First-principles data

Crystal & Symmetry & Method & ΔE(VB1–VB2) [eV] \\
\hline
KAlF4 & P21/m & r2SCAN meta-GGA & 0.00 \\
Ra3MgTaNbO9 & P3m1 & r2SCAN meta-GGA & 0.00 \\
K6OBr4 & R-3c & r2SCAN+rVV10 & 0.00 \\
ErBi2O4Br & P4/mmm & r2SCAN meta-GGA & 0.72 \\